Fe2Rh3Pt2Ni [Amm2] by PBEsol => volume of the unit cell (16 atoms) 208.2 Å³
Cs1 Nb1 O3 [P4mm] by MACE-MPA-0 (machine-learned potential) => cell volume V (Z = 1) 96.34 Å³
Fe1 O4 Se1 [Pmn21] by PBEsol (remark: not the ground state) => unit-cell volume (12 atoms) 139.4 Å³
Bi1 Cu3 Te4 [Fmm2] by PET-OMAD-S (machine-learned potential) => unit cell volume (32 atoms) 896.5 Å³, volume per atom 28.02 Å³
Ag1 Au1 In4 [Pmma] by MACE-MPA-0 (machine-learned potential) => unit cell volume (Z = 2) 291.1 Å³
Co1 O5 Po1 Sr1 [C2/c] by r²SCAN+U => volume of the conventional unit cell (32 atoms) 473.6 Å³
S2 Se3 Sn4 Sr1 [Immm] by r2SCAN => cell volume V (Z = 2) 540.8 Å³
Hf2CuGe [P4/mmm] by r2SCAN => volume of the unit cell (Z = 1) 69.05 Å³
IrAu2 [I4/mmm] by MS2 => unit cell volume (Z = 2) 96.28 Å³
Sr5N3 [Cmcm] by r²SCAN+rVV10 => cell volume V (Z = 4) 826.9 Å³
Mo1 W4 [R-3m] by r2SCAN => conventional cell volume (hexagonal axes) 237.8 Å³, number of formula units Z 3
Ba3ZnNb2O9 [P-3m1] by r2SCAN => cell volume V (Z = 1) 206.4 Å³
ordered Hf0.25Zr0.25Ti0.5O2 [Cmm2] by SevenNet-0+D3(BJ) (machine-learned potential) => cell volume V (24 atoms) 279.7 Å³
Ba1 O8 S2 Sn1 [C2] by PBE => unit cell volume (Z = 2) 373.2 Å³, volume per atom 15.55 Å³
Cr1 Te2 [Pa-3] by PBEsol => volume of the unit cell (Z = 4) 274.0 Å³
Rb1 Se3 Sn1 Tl1 [C2/m] by r²SCAN+rVV10 => cell volume V (24 atoms) 813.1 Å³
F3 Fe1 [R32] by r²SCAN+U => conventional cell volume (hexagonal axes, 60 atoms) 870.0 Å³
Pd2GeSi [Pmc21] by PBE => cell volume 126.6 Å³, number of formula units Z 2
Li2Ba2TcO6 [R-3m] by r2SCAN => unit cell volume (hexagonal axes) 433.6 Å³, number of formula units Z 3, volume per atom 13.14 Å³
N1 Nb3 [Pnma] by r2SCAN => unit cell volume 241.9 Å³, number of atoms in the cell 16
Ag32 Nb1 Y31 [Im-3m] by r2SCAN => volume of the unit cell 3022 Å³, number of atoms in the cell 128, volume per atom 23.61 Å³
Ca1 Ni1 O3 [R-3] by r²SCAN+U => cell volume V (hexagonal axes, 30 atoms) 335.1 Å³
Au1 Na2 Pt1 Rb1 [I4mm] by r2SCAN => cell volume 278.0 Å³, number of atoms in the cell 10
wurtzite CdSe by rVV10 => volume of the conventional unit cell 118.6 Å³, number of formula units Z 2
Tl2BrCl [R-3m] by r²SCAN+rVV10 => unit cell volume (hexagonal axes) 408.1 Å³, number of formula units Z 3
ordered Cs0.25K0.75F [Pm-3m] by PET-MAD-S 1.6+D3(BJ) (machine-learned potential) => unit cell volume 168.3 Å³, number of atoms in the cell 8
ordered Mg0.8Cd0.2O [Immm] by SevenNet-l3i5+D3(BJ) (machine-learned potential) => cell volume V (20 atoms) 204.8 Å³
Ta2NbWCo12 [I4/mmm] by PET-OMAD-S (machine-learned potential) => volume of the conventional unit cell (Z = 2) 366.3 Å³
Ga [P63/mmc] by r2SCAN => conventional cell volume (4 atoms) 71.60 Å³
LaHo3N4 [Pm-3m] by r2SCAN => volume of the unit cell (8 atoms) 124.0 Å³
Cu4 Mn5 Ni1 [P3m1] by r2SCAN (remark: not the ground state; doubtful) => cell volume (Z = 1) 132.1 Å³, volume per atom 13.21 Å³
La2Pd3Ge [R-3m] by r2SCAN => volume of the conventional unit cell (hexagonal axes) 360.5 Å³, number of atoms in the cell 18